compound, space group, functional, permittivity at 633 nm (ε1), permittivity at 633 nm (ε2)
trigonal Ga2Rh3Hf, P-3m1, r2SCAN, 5.9, 15
rhombohedral ordered LaMg1.5Zn0.5, R-3m, r2SCAN, -11, 19
cubic IrMoTi2, Fm-3m, r2SCAN, 8.1, 40
B20 BeAu, -, r2SCAN, -13, 17
tetragonal Ag2Zr3, I4/mmm, r2SCAN, 1.1, 22
monoclinic AlPt5Sc6, P2/m, r2SCAN, -4.7, 9.9
tetragonal NiNb4Si, P4/mcc, r2SCAN, 1.2, 29
cubic RhNiZrMg, F-43m, r2SCAN, 4.6, 13
cubic GaAuSc2, Fm-3m, r2SCAN, 4.0, 12
tetragonal PdRhSr2N, P4/mmm, r2SCAN, 0.80, 12
tetragonal ZnNb2Ta, P4/mmm, r2SCAN, -3.0, 24
CuAuGa2Te4, I-42m, r²SCAN+rVV10, 9.5, 5.6
La6AuS5, C2/m, r²SCAN+rVV10, -4.2, 4.2
tetragonal Ir4SmB4, P4_2/n, r2SCAN, 11, 19
tetragonal SnPdRh2, I4/mmm, r2SCAN, -9.0, 24
orthorhombic MnMoB3, Cmcm, r2SCAN, -3.7, 23
Pd2PtGe, Fmmm, r2SCAN, -1.3, 32
HfRh5Ga4, P4/mmm, r2SCAN, 2.5, 17
La4AsSe3, Cmmm, r²SCAN+rVV10, 1.7, 1.8
Y2Pt4AgGa3, P-4m2, r2SCAN, -6.0, 13
orthorhombic RhRu3Y4, Pmmm, r2SCAN, -2.0, 11
rhombohedral In2Ag2Ca2Ba, R-3m, r2SCAN, -6.6, 13
tetragonal Al4InPt3Y2, P-4m2, r2SCAN, -8.6, 13
hexagonal ordered Ti2In0.5Ga0.5C, P-6m2, r2SCAN, 8.0, 21